Computed values

HSE06 predicts that Al on Ti's site in Ti3O3N2 (Cm) (site 2a at 0 0 0) (remark: further charges may be stable) has a (0/-1) charge transition level above the VBM of 0.65 eV and a (0/-1) charge transition level below the CBM of 2.32 eV.
r²SCAN with HSE06 band edges predicts that the oxygen vacancy (V$_{O}$) in B$_2$MoO$_9$Pr$_2$ (P$\bar{1}$, No. 2) (2i site at (0.36, 0.06, 0.38)) (remark: further charges may be stable; 4f levels left out) has a (+2/+1) charge transition level above the VBM of 1.97 eV, a (+2/+1) charge transition level below the CBM of 2.76 eV, a (+1/0) charge transition level above the VBM of 3.33 eV and a (+1/0) charge transition level below the CBM of 1.40 eV.